First-principles data

r²SCAN gives PbO₂ [C2/m, No. 12] (T = 600 K) a lattice contribution to the thermal conductivity of 4.0 W m-1 K-1, a kL (no isotope scattering) of 4.0 W m-1 K-1, a phonon thermal conductivity for a grain size of 100 nm of 3.2 W m-1 K-1, a lattice thermal diffusivity (D_lat) of 1.5 mm²/s, an isochoric heat capacity Cv of 2.67 MJ/(m³ K) and an anharmonic phonon linewidth as a percentage of phonon frequency (weighted by heat capacity) of 4.0.
r²SCAN gives CaCuMg14O16 [Pmmm] (at 600 K) an a-axis lattice thermal conductivity of 9.2 W m-1 K-1, a κL,b of 9.4 W m-1 K-1 and a lattice thermal conductivity along the c axis of 8.3 W m-1 K-1.
r2SCAN+rVV10 gives AgNd₃SiSe₇ [P6₃, No. 173] (T = 600 K) a lattice contribution to the thermal conductivity of 0.91 W m-1 K-1, a kL (no isotope scattering) of 0.92 W m-1 K-1, a phonon thermal conductivity for a grain size of 100 nm of 0.80 W m-1 K-1, a lattice thermal diffusivity (D_lat) of 0.55 mm²/s, an isochoric heat capacity Cv of 1.65 MJ/(m³ K) and an anharmonic phonon linewidth as a percentage of phonon frequency (weighted by heat capacity) of 3.5.
r2SCAN+U gives VSrO₃ [P1̄, No. 2] (T = 600 K) a lattice contribution to the thermal conductivity of 1.6 W m-1 K-1, a kL (no isotope scattering) of 1.6 W m-1 K-1, a phonon thermal conductivity for a grain size of 100 nm of 1.5 W m-1 K-1, a lattice thermal diffusivity (D_lat) of 0.58 mm²/s, an isochoric heat capacity Cv of 2.66 MJ/(m³ K) and an anharmonic phonon linewidth as a percentage of phonon frequency (weighted by heat capacity) of 7.8.
r²SCAN gives half-Heusler ZrNiSn [F-43m] (at 300 K) a lattice contribution to the thermal conductivity of 18 W m-1 K-1, a kL (no isotope scattering) of 20 W m-1 K-1, a phonon thermal conductivity for a grain size of 100 nm of 11 W m-1 K-1, a lattice thermal diffusivity (D_lat) of 8.8 mm²/s, an isochoric heat capacity Cv of 2.04 MJ/(m³ K) and an anharmonic phonon linewidth as a percentage of phonon frequency (weighted by heat capacity) of 0.53. Experiment gives it a thermal conductivity of 11.4 W/(m K) (half-Heusler, 298 K).
r2SCAN+U gives NbVO4 [P2/c] (at 300 K) a lattice contribution to the thermal conductivity of 11 W m-1 K-1, a kL (no isotope scattering) of 11 W m-1 K-1, a phonon thermal conductivity for a grain size of 100 nm of 7.3 W m-1 K-1, a lattice thermal diffusivity (D_lat) of 3.8 mm²/s, an isochoric heat capacity Cv of 2.84 MJ/(m³ K) and an anharmonic phonon linewidth as a percentage of phonon frequency (weighted by heat capacity) of 1.7.
r²SCAN gives CdMgSi₂As₄ [I4̄, No. 82] (T = 300 K) a lattice contribution to the thermal conductivity of 10 W m-1 K-1, a kL (no isotope scattering) of 10 W m-1 K-1, a phonon thermal conductivity for a grain size of 100 nm of 3.9 W m-1 K-1, a lattice thermal diffusivity (D_lat) of 6.5 mm²/s, an isochoric heat capacity Cv of 1.57 MJ/(m³ K) and an anharmonic phonon linewidth as a percentage of phonon frequency (weighted by heat capacity) of 0.73.
r²SCAN predicts that Zn₂SrBaO₂Te₂ [P3m1, No. 156] (T = 300 K) has an a-axis lattice thermal conductivity of 5.1 W m-1 K-1, a κL,b of 5.1 W m-1 K-1 and a lattice thermal conductivity along the c axis of 1.6 W m-1 K-1.
r²SCAN gives ordered In₂.₅Ga₀.₅S₄ [I4̄, No. 82] (T = 300 K) (remark: metallic, and in good metals electrons carry most of the heat; the lattice part leaves out scattering by electrons, so may be too high) a lattice contribution to the thermal conductivity of 0.59 W m-1 K-1, a kL (no isotope scattering) of 0.59 W m-1 K-1, a phonon thermal conductivity for a grain size of 100 nm of 0.56 W m-1 K-1, a lattice thermal diffusivity (D_lat) of 0.36 mm²/s, an isochoric heat capacity Cv of 1.65 MJ/(m³ K) and an anharmonic phonon linewidth as a percentage of phonon frequency (weighted by heat capacity) of 7.9.
r2SCAN+U gives Ga2V2O7 [C2/c] (at 600 K) an a-axis lattice thermal conductivity of 2.2 W m-1 K-1, a κL,b of 2.0 W m-1 K-1 and a lattice thermal conductivity along the c axis of 2.2 W m-1 K-1.
r²SCAN gives alpha-ZnP2O6 [C2/c] (at 300 K) an a-axis lattice thermal conductivity of 2.8 W m-1 K-1, a κL,b of 2.5 W m-1 K-1 and a lattice thermal conductivity along the c axis of 7.8 W m-1 K-1.
r2SCAN+rVV10 predicts that LaTeCl [P4/nmm] (at 300 K) has an a-axis lattice thermal conductivity of 4.6 W m-1 K-1, a κL,b of 4.6 W m-1 K-1 and a lattice thermal conductivity along the c axis of 3.5 W m-1 K-1.
r2SCAN+U predicts that Na₂Ni(SeO₄)₂·2H₂O [P1̄, No. 2] (T = 300 K) has a lattice contribution to the thermal conductivity of 2.2 W m-1 K-1, a kL (no isotope scattering) of 2.2 W m-1 K-1, a phonon thermal conductivity for a grain size of 100 nm of 1.9 W m-1 K-1, a lattice thermal diffusivity (D_lat) of 0.86 mm²/s and an isochoric heat capacity Cv of 2.52 MJ/(m³ K).
r²SCAN gives RhCuCa₃O₆ [C2/c, No. 15] (T = 600 K) an a-axis lattice thermal conductivity of 2.4 W m-1 K-1, a κL,b of 1.6 W m-1 K-1 and a lattice thermal conductivity along the c axis of 2.5 W m-1 K-1.
r2SCAN+U predicts that TaNiO₄ [I4₁md, No. 109] (T = 300 K) has a lattice contribution to the thermal conductivity of 8.3 W m-1 K-1, a kL (no isotope scattering) of 8.4 W m-1 K-1, a phonon thermal conductivity for a grain size of 100 nm of 5.2 W m-1 K-1, a lattice thermal diffusivity (D_lat) of 2.9 mm²/s, an isochoric heat capacity Cv of 2.92 MJ/(m³ K) and an anharmonic phonon linewidth as a percentage of phonon frequency (weighted by heat capacity) of 1.8.
r2SCAN+rVV10 gives chalcopyrite In₀.₅Al₀.₅As [I4̄2d, No. 122] (T = 300 K) a lattice contribution to the thermal conductivity of 19 W m-1 K-1, a kL (no isotope scattering) of 19 W m-1 K-1, a phonon thermal conductivity for a grain size of 100 nm of 6.4 W m-1 K-1, a lattice thermal diffusivity (D_lat) of 13 mm²/s, an isochoric heat capacity Cv of 1.51 MJ/(m³ K) and an anharmonic phonon linewidth as a percentage of phonon frequency (weighted by heat capacity) of 0.42.